| Compound | Space group | Method | Result |
|---|---|---|---|
| TiW2C2 | Immm | DFT-LDA | unit cell volume 113.9 Å³; number of atoms in the cell 10 |
| Cu5SnGe | P4/mmm, no. 123 | r²SCAN | unit cell volume 100.6 Å³; number of formula units Z 1; volume per atom 14.37 Å³ |
| PtAlSi | P4/nmm, no. 129 | r²SCAN | unit cell volume 97.98 Å³; number of atoms in the cell 6; volume per atom 16.33 Å³ |
| FeB-type lanthanum monosilicide | - | r2SCAN+rVV10 | unit cell volume (8 atoms) 204.7 Å³ |
| Cs2OsO2Br4 | C2/m, no. 12 | GGA-PBEsol | unit cell volume (Z = 2) 571.6 Å³ |
| Pt3Ag2Au | P-3m1, no. 164 | r²SCAN | unit cell volume (6 atoms) 96.72 Å³ |
| Ca4BiNSe | Cmcm, no. 63 | r2SCAN+rVV10 | unit cell volume 696.9 Å³; number of formula units Z 4 |
| Ca3Ga3SnGe2H3 | R3, no. 146 | GGA-PBE | unit cell volume (hexagonal axes, 36 atoms) 678.8 Å³ |
| D022 titanium trialuminide | I4/mmm, no. 139 | HSE | unit cell volume (8 atoms) 125.3 Å³ |
| W4Mn3Cr5Ge2Si2 | Fmm2, no. 42 | GGA-PBEsol | unit cell volume (Z = 4) 803.1 Å³ |
| InLaCuGa2 | I-4m2 | r²SCAN | unit cell volume 206.3 Å³; number of atoms in the cell 10 |
| GaAlAs2 | P3m1, no. 156 | r2SCAN+D4 | unit cell volume (4 atoms) 90.29 Å³ |